DFT results

tetragonal Ta3Mo2Pd [P4/mmm]; r²SCAN; hull distance: 57 meV per atom; cohesive energy: 6.74 eV atom⁻¹; electronic density of states at the Fermi level N(EF): 0.71 per eV per atom; band value of the electronic specific heat coefficient: 10.08 mJ/(mol K²); mass density: 13.97 g/cc; ΔEf with SOC: -0.205 eV atom⁻¹
SrMg6Ag6 [Immm]; r²SCAN; hull distance: 51 meV per atom; cohesive energy: 2.42 eV atom⁻¹; electronic density of states at the Fermi level N(EF): 0.42 per eV per atom; band value of the electronic specific heat coefficient: 13.0 mJ/(mol K²); mass density: 5.45 g/cc
HfZrTa2Si2 [I4mm]; r²SCAN; hull distance: 30 meV per atom; cohesive energy: 6.95 eV atom⁻¹; electronic density of states at the Fermi level N(EF): 0.40 per eV per atom; band value of the electronic specific heat coefficient: 5.64 mJ/(mol K²); mass density: 10.62 g/cc; ΔEf with SOC: -0.734 eV atom⁻¹
MoPt3Zn2 [P4/mmm]; r²SCAN; hull distance: 22 meV per atom; cohesive energy: 4.78 eV atom⁻¹; electronic density of states at the Fermi level N(EF): 0.45 per eV per atom; band value of the electronic specific heat coefficient: 6.30 mJ/(mol K²); mass density: 15.48 g/cc; ΔEf with SOC: -0.495 eV atom⁻¹
Y4C5 [Pbam]; r²SCAN; hull distance: 0.0 meV per atom; cohesive energy: 6.53 eV atom⁻¹; electronic density of states at the Fermi level N(EF): 0.35 per eV per atom; band value of the electronic specific heat coefficient: 7.38 mJ/(mol K²); mass density: 4.77 g/cc
La2Pd9Bi [P4/mmm]; r²SCAN; hull distance: 35 meV per atom; cohesive energy: 4.53 eV atom⁻¹; electronic density of states at the Fermi level N(EF): 0.25 per eV per atom; band value of the electronic specific heat coefficient: 7.1 mJ/(mol K²); mass density: 11.04 g/cc; ΔEf with SOC: -0.592 eV atom⁻¹
rhombohedral SrCa3Ni8 [R3m]; r²SCAN; hull distance: 47 meV per atom; cohesive energy: 3.83 eV atom⁻¹; electronic density of states at the Fermi level N(EF): 0.78 per eV per atom; band value of the electronic specific heat coefficient: 22.0 mJ/(mol K²); mass density: 6.07 g/cc
hexagonal Ti3Pt3Al2 [P63/mcm]; r²SCAN; hull distance: 31 meV per atom; cohesive energy: 5.75 eV atom⁻¹; electronic density of states at the Fermi level N(EF): 0.48 per eV per atom; band value of the electronic specific heat coefficient: 9.04 mJ/(mol K²); mass density: 10.29 g/cc; ΔEf with SOC: -0.962 eV atom⁻¹
tetragonal TaRhPt2 [P4/mmm]; r²SCAN; hull distance: 28 meV per atom; cohesive energy: 6.91 eV atom⁻¹; electronic density of states at the Fermi level N(EF): 0.19 per eV per atom; band value of the electronic specific heat coefficient: 1.76 mJ/(mol K²); mass density: 18.41 g/cc; ΔEf with SOC: -0.718 eV atom⁻¹
tetragonal YPt3Si [P4mm]; r²SCAN; hull distance: 0.0 meV per atom; cohesive energy: 6.33 eV atom⁻¹; electronic density of states at the Fermi level N(EF): 0.46 per eV per atom; band value of the electronic specific heat coefficient: 5.40 mJ/(mol K²); mass density: 13.2 g/cc; ΔEf with SOC: -1.132 eV atom⁻¹
monoclinic CuSc6Se3S2 [C2/m]; r²SCAN; hull distance: 33 meV per atom; cohesive energy: 5.13 eV atom⁻¹; electronic density of states at the Fermi level N(EF): 0.33 per eV per atom; band value of the electronic specific heat coefficient: 9.2 mJ/(mol K²); mass density: 4.55 g/cc
MgIn4Bi3 [P-1]; r2SCAN+rVV10; hull distance: 64 meV per atom; cohesive energy: 2.53 eV atom⁻¹; electronic density of states at the Fermi level N(EF): 0.36 per eV per atom; band value of the electronic specific heat coefficient: 6.80 mJ/(mol K²); mass density: 8.01 g/cc; ΔEf with SOC: -0.022 eV atom⁻¹
tetragonal NiIr4In5 [P4/mmm]; r²SCAN; hull distance: 77 meV per atom; cohesive energy: 4.65 eV atom⁻¹; electronic density of states at the Fermi level N(EF): 0.37 per eV per atom; band value of the electronic specific heat coefficient: 8.6 mJ/(mol K²); mass density: 14.15 g/cc; ΔEf with SOC: -0.120 eV atom⁻¹
tetragonal Y2MnPdC [P4/mmm]; r²SCAN; hull distance: 24 meV per atom; cohesive energy: 5.19 eV atom⁻¹; electronic density of states at the Fermi level N(EF): 0.50 per eV per atom; band value of the electronic specific heat coefficient: 5.95 mJ/(mol K²); mass density: 6.23 g/cc
MnSn2 [I4/mcm]; r²SCAN; hull distance: 62 meV per atom; cohesive energy: 3.22 eV atom⁻¹; electronic density of states at the Fermi level N(EF): 0.43 per eV per atom; band value of the electronic specific heat coefficient: 3.06 mJ/(mol K²); mass density: 7.47 g/cc; ΔEf with SOC: 0.030 eV atom⁻¹ [lab value: MnSn2 (tetragonal, I4/mcm): formation enthalpy -27.4 kJ/mol (298 K)]
rhombohedral SrAu6Ga [R-3m]; r²SCAN; hull distance: 60 meV per atom; cohesive energy: 3.50 eV atom⁻¹; electronic density of states at the Fermi level N(EF): 0.21 per eV per atom; band value of the electronic specific heat coefficient: 3.92 mJ/(mol K²); mass density: 12.67 g/cc; ΔEf with SOC: -0.355 eV atom⁻¹